Computed values

VSr2O4F (space group #14) / PET-MAD, harmonic, on a structure that the potential relaxed and DFT didn't / edge ratio ν_high/ν_low of the lowest-lying vibrational band gap predicted by an ML potential (1 for a gapless spectrum) 1.08 / MLIP zero-point energy E_ZPE 59.6 meV atom⁻¹ / vibrational entropy at 298 K from a machine-learning potential 195.2 J/(mol K)
Zr4ScC4O (space group #87), element: O / a learned potential, harmonic, on a structure that the potential relaxed and DFT didn't / edge ratio ν_high/ν_low of the lowest-lying vibrational band gap predicted by an ML potential (1 for a gapless spectrum) 1.02 / MLIP zero-point energy E_ZPE 69.7 meV atom⁻¹ / vibrational entropy at 298 K from a machine-learning potential 166 J/(mol K) / centroid of the O partial VDOS from a machine-learned force field (MLFF) 371 cm-1 / MLIP-predicted per-axis RMS thermal displacement of O atoms at 298 K 0.067 Å
Ta2BiS7 (space group #11) / PET-MAD, harmonic, on a structure that the potential relaxed and DFT didn't / edge ratio ν_high/ν_low of the lowest-lying vibrational band gap predicted by an ML potential (1 for a gapless spectrum) 1.04 / MLIP zero-point energy E_ZPE 38.8 meV atom⁻¹ / vibrational entropy at 298 K from a machine-learning potential 307 J/(mol K)
Ni5BaGe3 (space group #63) / a learned potential, harmonic, on a structure that the potential relaxed and DFT didn't / edge ratio ν_high/ν_low of the lowest-lying vibrational band gap predicted by an ML potential (1 for a gapless spectrum) 1 / MLIP zero-point energy E_ZPE 32.5 meV atom⁻¹ / vibrational entropy at 298 K from a machine-learning potential 289.8 J/(mol K)
Ca3P2F4 (space group #25) / a learned potential, harmonic, on a structure that the potential relaxed and DFT didn't / edge ratio ν_high/ν_low of the lowest-lying vibrational band gap predicted by an ML potential (1 for a gapless spectrum) 1 / MLIP zero-point energy E_ZPE 47.0 meV atom⁻¹ / vibrational entropy at 298 K from a machine-learning potential 212.4 J/(mol K)
Ba4SI3 (space group #166) / a learned potential, harmonic, on a structure that the potential relaxed and DFT didn't / edge ratio ν_high/ν_low of the lowest-lying vibrational band gap predicted by an ML potential (1 for a gapless spectrum) 1.54 / MLIP zero-point energy E_ZPE 17.4 meV atom⁻¹ / vibrational entropy at 298 K from a machine-learning potential 387.2 J/(mol K)
Mo2ZrN4 (space group #57) / PET-MAD, harmonic, on a structure that the potential relaxed and DFT didn't / edge ratio ν_high/ν_low of the lowest-lying vibrational band gap predicted by an ML potential (1 for a gapless spectrum) 1.26 / MLIP zero-point energy E_ZPE 79.1 meV atom⁻¹ / vibrational entropy at 298 K from a machine-learning potential 100.8 J/(mol K)
Ir2BaO5 (space group #74) / PET-OMat, harmonic, on a structure that the potential relaxed and DFT didn't / edge ratio ν_high/ν_low of the lowest-lying vibrational band gap predicted by an ML potential (1 for a gapless spectrum) 1.09 / MLIP zero-point energy E_ZPE 58.4 meV atom⁻¹ / vibrational entropy at 298 K from a machine-learning potential 192.8 J/(mol K)
InRh2P (space group #59) / a learned potential, harmonic, on a structure that the potential relaxed and DFT didn't / edge ratio ν_high/ν_low of the lowest-lying vibrational band gap predicted by an ML potential (1 for a gapless spectrum) 1.17 / MLIP zero-point energy E_ZPE 36.1 meV atom⁻¹ / vibrational entropy at 298 K from a machine-learning potential 127.2 J/(mol K)
RhZn2BiO5 (space group #63) / PET-MAD, harmonic, on a structure that the potential relaxed and DFT didn't / edge ratio ν_high/ν_low of the lowest-lying vibrational band gap predicted by an ML potential (1 for a gapless spectrum) 1 / MLIP zero-point energy E_ZPE 59.1 meV atom⁻¹ / vibrational entropy at 298 K from a machine-learning potential 199.8 J/(mol K)
ZrFe2Ag2O5 (space group #2) / PET-OMat, harmonic, on a structure that the potential relaxed and DFT didn't / edge ratio ν_high/ν_low of the lowest-lying vibrational band gap predicted by an ML potential (1 for a gapless spectrum) 1 / MLIP zero-point energy E_ZPE 54.2 meV atom⁻¹ / vibrational entropy at 298 K from a machine-learning potential 240 J/(mol K)
MoSi7Se8S7F (space group #1) / a learned potential, harmonic, on a structure that the potential relaxed and DFT didn't / edge ratio ν_high/ν_low of the lowest-lying vibrational band gap predicted by an ML potential (1 for a gapless spectrum) 1.13 / MLIP zero-point energy E_ZPE 48.6 meV atom⁻¹ / vibrational entropy at 298 K from a machine-learning potential 679 J/(mol K)
TiAl2MgO6 (space group #186) / PET-MAD, harmonic, on a structure that the potential relaxed and DFT didn't / edge ratio ν_high/ν_low of the lowest-lying vibrational band gap predicted by an ML potential (1 for a gapless spectrum) 1 / MLIP zero-point energy E_ZPE 81.7 meV atom⁻¹ / vibrational entropy at 298 K from a machine-learning potential 133 J/(mol K)
Al25Cu6Co21Ge2 (space group #166) / a learned potential, harmonic, on a structure that the potential relaxed and DFT didn't / edge ratio ν_high/ν_low of the lowest-lying vibrational band gap predicted by an ML potential (1 for a gapless spectrum) 1.14 / MLIP zero-point energy E_ZPE 45.4 meV atom⁻¹ / vibrational entropy at 298 K from a machine-learning potential 1312 J/(mol K)
MnSrGeO5 (space group #64) / PET-OMat, harmonic, on a structure that the potential relaxed and DFT didn't / edge ratio ν_high/ν_low of the lowest-lying vibrational band gap predicted by an ML potential (1 for a gapless spectrum) 1 / MLIP zero-point energy E_ZPE 66.3 meV atom⁻¹ / vibrational entropy at 298 K from a machine-learning potential 161.6 J/(mol K)
Li2IrTeSe5 (space group P21/c) / PET-MAD, harmonic, on a structure that the potential relaxed and DFT didn't / edge ratio ν_high/ν_low of the lowest-lying vibrational band gap predicted by an ML potential (1 for a gapless spectrum) 1.16 / MLIP zero-point energy E_ZPE 30.2 meV atom⁻¹ / vibrational entropy at 298 K from a machine-learning potential 318.6 J/(mol K)
delta1-MoN / a learned potential, harmonic, on a structure that the potential relaxed and DFT didn't / edge ratio ν_high/ν_low of the lowest-lying vibrational band gap predicted by an ML potential (1 for a gapless spectrum) 1 / MLIP zero-point energy E_ZPE 63.2 meV atom⁻¹ / vibrational entropy at 298 K from a machine-learning potential 36.6 J/(mol K)
RuZrCoO6 (space group #163) / PET-OMat, harmonic, on a structure that the potential relaxed and DFT didn't / edge ratio ν_high/ν_low of the lowest-lying vibrational band gap predicted by an ML potential (1 for a gapless spectrum) 1.11 / MLIP zero-point energy E_ZPE 68.1 meV atom⁻¹ / vibrational entropy at 298 K from a machine-learning potential 157.5 J/(mol K)
ScNi2ErO5 (space group #2) / PET-OMat, harmonic, on a structure that the potential relaxed and DFT didn't / edge ratio ν_high/ν_low of the lowest-lying vibrational band gap predicted by an ML potential (1 for a gapless spectrum) 1 / MLIP zero-point energy E_ZPE 58.6 meV atom⁻¹ / vibrational entropy at 298 K from a machine-learning potential 185.4 J/(mol K)
CrAuCuO5 (space group #67) / PET-OMat, harmonic, on a structure that the potential relaxed and DFT didn't / edge ratio ν_high/ν_low of the lowest-lying vibrational band gap predicted by an ML potential (1 for a gapless spectrum) 1.03 / MLIP zero-point energy E_ZPE 67.3 meV atom⁻¹ / vibrational entropy at 298 K from a machine-learning potential 169.6 J/(mol K)
La32CTe23 (space group #82), element: C / a learned potential, harmonic, on a structure that the potential relaxed and DFT didn't / edge ratio ν_high/ν_low of the lowest-lying vibrational band gap predicted by an ML potential (1 for a gapless spectrum) 1.05 / MLIP zero-point energy E_ZPE 20.2 meV atom⁻¹ / vibrational entropy at 298 K from a machine-learning potential 2430 J/(mol K) / centroid of the C partial VDOS from a machine-learned force field (MLFF) 254 cm-1 / MLIP-predicted per-axis RMS thermal displacement of C atoms at 298 K 0.155 Å
Ba3Sn3Bi4 (space group P21/m) / PET-MAD, harmonic, on a structure that the potential relaxed and DFT didn't / edge ratio ν_high/ν_low of the lowest-lying vibrational band gap predicted by an ML potential (1 for a gapless spectrum) 1 / MLIP zero-point energy E_ZPE 13.5 meV atom⁻¹ / vibrational entropy at 298 K from a machine-learning potential 545 J/(mol K)
Al4O5 (space group #14) / PET-MAD, harmonic, on a structure that the potential relaxed and DFT didn't / edge ratio ν_high/ν_low of the lowest-lying vibrational band gap predicted by an ML potential (1 for a gapless spectrum) 1 / MLIP zero-point energy E_ZPE 87.0 meV atom⁻¹ / vibrational entropy at 298 K from a machine-learning potential 108.9 J/(mol K)
Zr7PdO16 (space group #1) / a learned potential, harmonic, on a structure that the potential relaxed and DFT didn't / edge ratio ν_high/ν_low of the lowest-lying vibrational band gap predicted by an ML potential (1 for a gapless spectrum) 1.01 / MLIP zero-point energy E_ZPE 72.0 meV atom⁻¹ / vibrational entropy at 298 K from a machine-learning potential 403 J/(mol K)